Compound & Space group & Case & Functional & Site-averaged ⁵⁷Fe isomer shift δ$_{IS}$ referenced to bcc iron [mm/s] \\
\hline
Fe$_{3}$At$_{8}$ & C2/m & 57Fe Mössbauer spectroscopy & r2SCAN+rVV10 & 0.50 \\